Computed values

We ran Boltzmann equation in PET-MAD, on a structure that the potential relaxed and DFT didn't on Ga2CS in I-42d (temperature: 300) and found that its relative weight of the Wigner coherence term in κ<sub>lat</sub> at 300 K (BTE with an ML interatomic potential) is 0.79 %, its relative weight of the four-phonon channel in the scattering of phonons that carry heat, from MLIP-based Boltzmann transport at 300 K is 4.7 %, its MLIP-BTE mean free path Λ<sub>50</sub> at 50% thermal conductivity accumulation at 300 K is 180.8 nm, its κ<sub>L</sub> along a at 300 K (MLIP, BTE) is 19.70 W m-1 K-1, its MLIP-based phonon thermal conductivity in the b direction at 300 K from Boltzmann transport theory is 19.70 W m-1 K-1 and its lattice thermal conductivity along [001] at 300 K obtained by solving the BTE with MLIP force constants is 25.85 W m-1 K-1.
We ran Boltzmann equation in PET-MAD, on a structure that the potential relaxed and DFT didn't on RaSe in Fm-3m (temperature: 300) and found that its relative weight of the Wigner coherence term in κ<sub>lat</sub> at 300 K (BTE with an ML interatomic potential) is 4.64 %, its relative weight of the four-phonon channel in the scattering of phonons that carry heat, from MLIP-based Boltzmann transport at 300 K is 18.1 %, its MLIP-BTE mean free path Λ<sub>50</sub> at 50% thermal conductivity accumulation at 300 K is 9.5 nm, its κ<sub>L</sub> along a at 300 K (MLIP, BTE) is 1.37 W m-1 K-1, its MLIP-based phonon thermal conductivity in the b direction at 300 K from Boltzmann transport theory is 1.37 W m-1 K-1 and its lattice thermal conductivity along [001] at 300 K obtained by solving the BTE with MLIP force constants is 1.37 W m-1 K-1.
We ran Boltzmann equation in PET-MAD, on a structure that the potential relaxed and DFT didn't on HgZn<sub>2</sub>PdO<sub>4</sub> in P2/m (temperature: 300) and found that its relative weight of the Wigner coherence term in κ<sub>lat</sub> at 300 K (BTE with an ML interatomic potential) is 0.75 %, its relative weight of the four-phonon channel in the scattering of phonons that carry heat, from MLIP-based Boltzmann transport at 300 K is 9.9 %, its MLIP-BTE mean free path Λ<sub>50</sub> at 50% thermal conductivity accumulation at 300 K is 34.8 nm, its κ<sub>L</sub> along a at 300 K (MLIP, BTE) is 10.68 W m-1 K-1, its MLIP-based phonon thermal conductivity in the b direction at 300 K from Boltzmann transport theory is 23.77 W m-1 K-1 and its lattice thermal conductivity along [001] at 300 K obtained by solving the BTE with MLIP force constants is 9.89 W m-1 K-1.
We ran Boltzmann equation in PET-MAD, on a structure that the potential relaxed and DFT didn't on PbMg<sub>2</sub>O<sub>4</sub> in P4<sub>1</sub>22 (temperature: 300) and found that its relative weight of the Wigner coherence term in κ<sub>lat</sub> at 300 K (BTE with an ML interatomic potential) is 3.73 %, its relative weight of the four-phonon channel in the scattering of phonons that carry heat, from MLIP-based Boltzmann transport at 300 K is 2.0 %, its MLIP-BTE mean free path Λ<sub>50</sub> at 50% thermal conductivity accumulation at 300 K is 154.5 nm, its κ<sub>L</sub> along a at 300 K (MLIP, BTE) is 9.93 W m-1 K-1, its MLIP-based phonon thermal conductivity in the b direction at 300 K from Boltzmann transport theory is 9.93 W m-1 K-1 and its lattice thermal conductivity along [001] at 300 K obtained by solving the BTE with MLIP force constants is 11.77 W m-1 K-1.